First-principles data

Crystal	Space group	Functional	Result
Sr4CuRh2O9	C2	r2SCAN	conventional cell volume 1299 Å³; number of formula units Z 6; volume per atom 13.53 Å³
orthorhombic InPd4BiSb2	Imm2, no. 44	PBEsol	conventional cell volume (Z = 2) 326.6 Å³
vacancy-ordered double perovskite Rb2TeBr6	Fm-3m, no. 225	PBEsol	conventional cell volume (36 atoms) 1218 Å³
tetragonal SrPbSn2O6	P4/mmm, no. 123	PBE	conventional cell volume (10 atoms) 142.8 Å³; volume per atom 14.28 Å³
Cu2PdF6	C2/c	r2SCAN	conventional cell volume (Z = 4) 481.0 Å³; volume per atom 13.36 Å³
alpha-CaF2	-	N12	conventional cell volume 157.8 Å³; number of formula units Z 4
NaPH2	C2/c	r²SCAN+rVV10	conventional cell volume (Z = 4) 233.4 Å³
Ni3B	Pnma	r2SCAN	conventional cell volume 146.4 Å³; number of formula units Z 4; volume per atom 9.150 Å³
tetragonal WCu	P4/mmm, no. 123	PBE	conventional cell volume (2 atoms) 28.20 Å³
cubic CoPt7	Fm-3m, no. 225	SOGGA	conventional cell volume (Z = 4) 461.1 Å³
cubic K4YNp3O12	Im-3m, no. 229	r2SCAN	conventional cell volume (Z = 2) 620.0 Å³
monoclinic TlCuSnTe3	P21/m, no. 11	PBEsol	conventional cell volume 346.6 Å³; number of formula units Z 2; volume per atom 28.88 Å³